{"compound": "Nb2Ta2SSe7", "space_group": "P3m1", "method": "rev-vdW-DF2", "conventional cell volume [Å³]": 256.5, "number of atoms in the cell": 12}
{"compound": "trigonal WCdInF6", "space_group": "P312", "method": "MS-PBEl", "remark": "doubtful: it relaxed to a cell whose proportions differ from the given one's by over 8%", "volume of the conventional unit cell (9 atoms) [Å³]": 218.0, "volume per atom [Å³]": 24.23}
{"compound": "monoclinic Cd2ZnSe3", "space_group": "Cc", "method": "HSE06", "cell volume (48 atoms) [Å³]": 1291, "volume per atom [Å³]": 26.89}
{"compound": "cubic YOs2", "space_group": "Fd-3m", "method": "PBEsol", "conventional cell volume [Å³]": 421.9, "number of formula units Z": 8}